C11H9BrO4 [P21]
functional: HSE06
calculated minimum direct band gap: 2.93 eV
calculated band-gap energy (incl. SOC): 2.93 eV

Sc2SrO4 [Pnma, no. 62], F dopant on an O site, site 4c at 0.38 0.25 0.52, in the growth that favours it most
functional: r2SCAN with HSE06 band edges
remark: further charges may be stable
defect formation energy at mid-gap: -1.17 eV